## Tl2MnUSe4 (space group P2/m)
r²SCAN+rVV10 results
ΔE_hull: 53 meV atom⁻¹
cohesive energy (E_coh): 4.08 eV/atom
total density of states (TDOS) at E_F: 0.22 per eV per atom
unenhanced Sommerfeld coefficient γ: 4.16 mJ/(mol K²)
crystallographic density D_x: 7.74 g/cm^3
ΔH_f (incl. SOC): -0.922 eV/atom

## Y4RhSe2S (space group P2/m, #10)
r2SCAN results
ΔE_hull: 30 meV atom⁻¹
cohesive energy (E_coh): 5.52 eV/atom
total density of states (TDOS) at E_F: 0.62 per eV per atom
unenhanced Sommerfeld coefficient γ: 11.76 mJ/(mol K²)
crystallographic density D_x: 5.72 g/cm^3

## Au2GaBi (space group C2/m, #12)
r2SCAN results
ΔE_hull: 62 meV atom⁻¹
cohesive energy (E_coh): 3.05 eV/atom
total density of states (TDOS) at E_F: 0.39 per eV per atom
unenhanced Sommerfeld coefficient γ: 3.72 mJ/(mol K²)
crystallographic density D_x: 12.87 g/cm^3
ΔH_f (incl. SOC): -0.038 eV/atom

## Mg2AgZn16 (space group R3m)
r2SCAN results
ΔE_hull: 40 meV atom⁻¹
cohesive energy (E_coh): 1.60 eV/atom
total density of states (TDOS) at E_F: 0.26 per eV per atom
unenhanced Sommerfeld coefficient γ: 11.4 mJ/(mol K²)
crystallographic density D_x: 6.84 g/cm^3

## Zr2FeNi (space group Amm2)
r2SCAN results
ΔE_hull: 129 meV atom⁻¹
cohesive energy (E_coh): 5.35 eV/atom
total density of states (TDOS) at E_F: 0.97 per eV per atom
unenhanced Sommerfeld coefficient γ: 9.12 mJ/(mol K²)
crystallographic density D_x: 7.24 g/cm^3

## FeTiO4 (space group I-4m2, #119)
r²SCAN+U results
ΔE_hull: 131 meV atom⁻¹
total density of states (TDOS) at E_F: 0.06 per eV per atom
unenhanced Sommerfeld coefficient γ: 0.84 mJ/(mol K²)
crystallographic density D_x: 4.14 g/cm^3

## Na4NiCo3O8 (space group R-3m, #166)
r²SCAN+U results
ΔE_hull: 10 meV atom⁻¹
total density of states (TDOS) at E_F: 0.20 per eV per atom
unenhanced Sommerfeld coefficient γ: 7.4 mJ/(mol K²)
crystallographic density D_x: 5.01 g/cm^3

## antiperovskite Sc3InC (space group Pm-3m)
r2SCAN results
ΔE_hull: 0.0 meV atom⁻¹
cohesive energy (E_coh): 5.23 eV/atom
total density of states (TDOS) at E_F: 0.07 per eV per atom
unenhanced Sommerfeld coefficient γ: 0.80 mJ/(mol K²)
crystallographic density D_x: 4.64 g/cm^3

## Pd12Ag3Al (space group P4/mmm)
r2SCAN results
ΔE_hull: 25 meV atom⁻¹
cohesive energy (E_coh): 4.02 eV/atom
total density of states (TDOS) at E_F: 1.02 per eV per atom
unenhanced Sommerfeld coefficient γ: 38.4 mJ/(mol K²)
crystallographic density D_x: 11.11 g/cm^3

## BaLa4Mg5 (space group P4/mmm, #123)
r2SCAN results
ΔE_hull: 16 meV atom⁻¹
cohesive energy (E_coh): 2.74 eV/atom
total density of states (TDOS) at E_F: 0.93 per eV per atom
unenhanced Sommerfeld coefficient γ: 21.9 mJ/(mol K²)
crystallographic density D_x: 4.05 g/cm^3

## Pd2Au6Sn (space group P42/mnm, #136)
r2SCAN results
ΔE_hull: 32 meV atom⁻¹
cohesive energy (E_coh): 3.70 eV/atom
total density of states (TDOS) at E_F: 0.35 per eV per atom
unenhanced Sommerfeld coefficient γ: 7.47 mJ/(mol K²)
crystallographic density D_x: 16.09 g/cm^3
ΔH_f (incl. SOC): -0.144 eV/atom

## SrYbZn2O2S2 (space group P3m1)
r2SCAN results
ΔE_hull: 104 meV atom⁻¹
cohesive energy (E_coh): 4.34 eV/atom
total density of states (TDOS) at E_F: 0.23 per eV per atom
unenhanced Sommerfeld coefficient γ: 4.40 mJ/(mol K²)
crystallographic density D_x: 5.58 g/cm^3
ΔH_f (incl. SOC): -2.040 eV/atom

## Hf3NbZn8 (space group P3m1, #156)
r2SCAN results
ΔE_hull: 12 meV atom⁻¹
cohesive energy (E_coh): 3.37 eV/atom
total density of states (TDOS) at E_F: 0.45 per eV per atom
unenhanced Sommerfeld coefficient γ: 12.8 mJ/(mol K²)
crystallographic density D_x: 10.1 g/cm^3
ΔH_f (incl. SOC): -0.261 eV/atom

## LaIn3Bi2 (space group C2/c, #15)
r²SCAN+rVV10 results
ΔE_hull: 78 meV atom⁻¹
cohesive energy (E_coh): 3.25 eV/atom
total density of states (TDOS) at E_F: 0.49 per eV per atom
unenhanced Sommerfeld coefficient γ: 6.96 mJ/(mol K²)
crystallographic density D_x: 8.61 g/cm^3
ΔH_f (incl. SOC): -0.363 eV/atom

## LaNiRuAs2 (space group P4/nmm, #129)
r2SCAN results
ΔE_hull: 0.0 meV atom⁻¹
cohesive energy (E_coh): 5.04 eV/atom
total density of states (TDOS) at E_F: 0.67 per eV per atom
unenhanced Sommerfeld coefficient γ: 7.85 mJ/(mol K²)
crystallographic density D_x: 8.46 g/cm^3

## Ca2Pd5Au12 (space group R-3m, #166)
r2SCAN results
ΔE_hull: 29 meV atom⁻¹
cohesive energy (E_coh): 3.79 eV/atom
total density of states (TDOS) at E_F: 0.31 per eV per atom
unenhanced Sommerfeld coefficient γ: 13.7 mJ/(mol K²)
crystallographic density D_x: 13.89 g/cm^3
ΔH_f (incl. SOC): -0.337 eV/atom

## ordered ScRhGa1.5Al0.5 (space group Cm, #8)
r2SCAN results
ΔE_hull: 103 meV atom⁻¹
cohesive energy (E_coh): 4.71 eV/atom
total density of states (TDOS) at E_F: 0.59 per eV per atom
unenhanced Sommerfeld coefficient γ: 5.60 mJ/(mol K²)
crystallographic density D_x: 6.64 g/cm^3

## ZrNbCu2Ge4 (space group P4mm)
r2SCAN results
ΔE_hull: 0.0 meV atom⁻¹
cohesive energy (E_coh): 4.83 eV/atom
total density of states (TDOS) at E_F: 0.18 per eV per atom
unenhanced Sommerfeld coefficient γ: 3.44 mJ/(mol K²)
crystallographic density D_x: 7.91 g/cm^3

## Bi2MgCoO6 (space group P21/c)
r²SCAN+U results
ΔE_hull: 76 meV atom⁻¹
total density of states (TDOS) at E_F: 0.33 per eV per atom
unenhanced Sommerfeld coefficient γ: 7.9 mJ/(mol K²)
crystallographic density D_x: 8.74 g/cm^3
ΔH_f (incl. SOC): -1.464 eV/atom

## Y3Mn2Co7 (space group R-3m)
r2SCAN results
ΔE_hull: 35 meV atom⁻¹
cohesive energy (E_coh): 4.45 eV/atom
total density of states (TDOS) at E_F: 0.60 per eV per atom
unenhanced Sommerfeld coefficient γ: 16.9 mJ/(mol K²)
crystallographic density D_x: 7.20 g/cm^3

## MgSn2As2 (space group R-3m, #166)
r²SCAN+rVV10 results
ΔE_hull: 38 meV atom⁻¹
cohesive energy (E_coh): 3.26 eV/atom
total density of states (TDOS) at E_F: 0.22 per eV per atom
unenhanced Sommerfeld coefficient γ: 2.60 mJ/(mol K²)
crystallographic density D_x: 5.76 g/cm^3
ΔH_f (incl. SOC): -0.280 eV/atom

## Ba3Zn4Ga4 (space group Immm, #71)
r2SCAN results
ΔE_hull: 62 meV atom⁻¹
cohesive energy (E_coh): 2.49 eV/atom
total density of states (TDOS) at E_F: 0.67 per eV per atom
unenhanced Sommerfeld coefficient γ: 17.3 mJ/(mol K²)
crystallographic density D_x: 5.64 g/cm^3

## Sr4Sb3 (space group I-43d, #220)
r²SCAN+rVV10 results
ΔE_hull: 30 meV atom⁻¹
cohesive energy (E_coh): 3.54 eV/atom
total density of states (TDOS) at E_F: 0.84 per eV per atom
unenhanced Sommerfeld coefficient γ: 13.86 mJ/(mol K²)
crystallographic density D_x: 4.83 g/cm^3
ΔH_f (incl. SOC): -1.236 eV/atom

## NbWB (space group Cmcm, #63)
r2SCAN results
ΔE_hull: 18 meV atom⁻¹
cohesive energy (E_coh): 7.42 eV/atom
total density of states (TDOS) at E_F: 0.30 per eV per atom
unenhanced Sommerfeld coefficient γ: 2.10 mJ/(mol K²)
crystallographic density D_x: 12.33 g/cm^3
ΔH_f (incl. SOC): -0.548 eV/atom